DFT (r2SCAN) run on Sc₂AsTe [#194] (remark: without LO-TO splitting) finished: top optical phonon = 263 cm-1
DFT (r2SCAN) run on SrLaS₂F [#129] (remark: without LO-TO splitting) finished: top optical phonon = 375 cm-1